DFT results

- (110) Bi4 La3 Pd3 surface (I-43d), slab: large: r2SCAN hydrogen adsorption energy calculated with the r²SCAN functional -0.28 eV, r2SCAN-calculated adsorption energy E_ads for CO -1.17 eV, r²SCAN adsorption energy difference ΔE_H − ΔE_CO 0.89 eV
- B1 Ir1 Mg1 (P6_222): r2SCAN E_f -0.5 eV/atom
- Fr3AuPo (P63/m): r2SCAN+rVV10 CIE L* 49, a* -4, CIELAB b* -4, C*ab 6